| Formula | Space group | Method | Result |
|---|---|---|---|
| tetragonal Y₄Ru₃Rh | P4/mmm | r2SCAN | elastic tensor component C11 182 GPa; elastic tensor component C12 102 GPa; elastic tensor component C13 72.0 GPa; elastic tensor component C33 213 GPa; elastic tensor component C44 40.5 GPa; elastic tensor component C66 70.4 GPa |
| F-43m AgI(110) on Pa-3 MgSe2(100), fit 3 | - | r2SCAN+rVV10 with HSE06 band edges | VBM of AgI relative to MgSe₂ 0.0373 eV; CBM of AgI relative to MgSe₂ -0.352 eV |